Task: estimate the r2SCAN+rVV10 result for Rb2LiGaSb2 in Ibam.
Answer: formation energy -0.6 eV per atom